First-principles data

AlMgAsO (Pca2<sub>1</sub>) was studied in PBEsol, where its formation energy equals -1.46 eV/atom. a Ni<sub>2</sub>B contact on 6H-SiC(0001) was studied in r2SCAN, where its interfacial energy equals 1.72 J m-2. ordered AlP<sub>0.5</sub>Sb<sub>0.5</sub> (R3m) (under 1 GPa pressure) was studied in LDA, where its theoretical direct band gap equals 0.501 eV. Within r2SCAN+rVV10, C<sub>12</sub>H<sub>11</sub>N<sub>3</sub>OS (P-1) is found to have an electric field gradient V<sub>zz</sub> at O of -14.2 ×10²¹ V/m², an oxygen electric field gradient (EFG) asymmetry parameter of 0.38, an O quadrupolar coupling constant C<sub>Q</sub> (absolute value) of 8.81 MHz, a highest zero-field quadrupole resonance frequency of the O nuclei of 2.57 MHz, an electric field gradient V<sub>zz</sub> at S of 16.2 ×10²¹ V/m² and a sulfur electric field gradient (EFG) asymmetry parameter of 0.55.